Computed values

According to PBEsol, Ta8Li (#139) has a volume of the unit cell of 312.2 Å³, a number of formula units Z of 2 and a volume per atom of 17.34 Å³. According to r²SCAN, Fe3Zn (#132) has a unit cell volume of 194.2 Å³ and a number of formula units Z of 4.